First-principles data

HSE gives the (001) SrSeO$_{3}$ surface (P2$_{1}$/m) (12.5 Å thick layer) a mean distance to the nearest neighbour of 1.879 Å, a distance between the film's outermost nuclei of 10.87 Å and a shortest distance between two atoms of 1.676 Å.

r²SCAN with HSE06 band edges predicts that Zn on the Mg site in ordered Mg$_{0.25}$Zn$_{0.75}$S (P$\bar{4}$3m) (optimal growth conditions for forming the defect) (remark: Its formation energy is below zero at every Fermi level, so either the crystal takes up this defect in bulk, or a competing phase that would limit it isn't listed) has a formation energy with Fermi level at valence band top (charge +2) of 0.34 eV and a formation energy with Fermi level at valence band top (charge 0) of -0.11 eV.